Calculated properties

r2SCAN+U run on Ca8Fe5Al3O20 (P1) finished: unit-cell volume (36 atoms) = 427.0 Å³, volume per atom = 11.86 Å³
DFT-PBEsol run on SrScF5 (Immm) finished: unit-cell volume (Z = 2) = 242.2 Å³
DFT-r2SCAN run on EuP2O4I (P4/mmm) finished: unit-cell volume = 124.1 Å³, number of atoms in the cell = 8
optPBE-vdW run on Ag2In2AuSb (R-3m) finished: unit-cell volume (hexagonal axes) = 451.3 Å³, number of formula units Z = 3
DFT-r2SCAN run on Sn2Ga2Au7Ag (I4/mmm) finished: unit-cell volume = 509.0 Å³, number of atoms in the cell = 24
DFT-r2SCAN run on MoVB2 (Cm) finished: unit-cell volume (32 atoms) = 310.3 Å³
r2SCAN+rVV10 run on GaS2 (Cc) finished: unit-cell volume (24 atoms) = 534.5 Å³, volume per atom = 22.27 Å³
DFT-r2SCAN run on AlZnPSe (Pmn2_1) finished: unit-cell volume = 172.2 Å³, number of formula units Z = 2, volume per atom = 21.53 Å³
r2SCAN+rVV10 run on Al10Sr2Cs3Ge2 (I4/mmm) finished: unit-cell volume (Z = 2) = 1064 Å³, volume per atom = 31.30 Å³
PBEsol+SOC run on AlZn4Hf5 (P4/mmm) finished: unit-cell volume = 174.5 Å³, number of atoms in the cell = 10
DFT-r2SCAN run on GaSiO3 (P-31m) finished: unit-cell volume (10 atoms) = 114.7 Å³
DFT-HSE06 run on Al3Ni2Nb (P4/mmm) finished: unit-cell volume (6 atoms) = 79.62 Å³
DFT-r2SCAN run on Hf2ZrPb3O9 (Cmmm) finished: unit-cell volume (Z = 2) = 427.2 Å³, volume per atom = 14.24 Å³
CHGNet 0.3.0 (machine-learned potential) run on Nb3TiO8 (Immm) finished: unit-cell volume = 284.8 Å³, number of atoms in the cell = 24, volume per atom = 11.87 Å³
DFT-r2SCAN run on TiCu3NaS4 (P-43m) finished: unit-cell volume (9 atoms) = 176.9 Å³
rSCAN run on CdCsP (P-6m2) finished: unit-cell volume (Z = 1) = 97.94 Å³
DFT-PBE run on hcp Re (P63/mmc) finished: unit-cell volume (2 atoms) = 29.73 Å³
DFT-PBEsol run on CdRb2ICl3 (Immm) finished: unit-cell volume (Z = 2) = 494.1 Å³
PBE+U run on Ni4Mn3LuO12 (Im-3) finished: unit-cell volume (40 atoms) = 396.4 Å³
rVV10 run on BN (Fmm2) finished: unit-cell volume = 73.38 Å³, number of atoms in the cell = 8, volume per atom = 9.172 Å³
DFT-r2SCAN run on LaMgZr2 (P4mm) finished: unit-cell volume = 105.3 Å³, number of formula units Z = 1
PET-OMat-S+D3(BJ) (machine-learned potential) run on W2Se3Te (Pmc21) finished: unit-cell volume = 255.2 Å³, number of atoms in the cell = 12, volume per atom = 21.26 Å³
DFT-PBEsol run on CsCuS (Cmcm) finished: unit-cell volume (Z = 4) = 389.6 Å³
DFT-HSE06 run on LuOF (F-43m) finished: unit-cell volume (12 atoms) = 148.9 Å³, volume per atom = 12.41 Å³